Computed values

r2SCAN+rVV10 gives Pb5Ti6GeO18 (space group P4mm) a net moment per formula unit of 0.00 μB.

r2SCAN meta-GGA gives the Mn-Pt-Zn compound MnPt₆Zn (space group #123) a net moment per formula unit of 4.33 μB.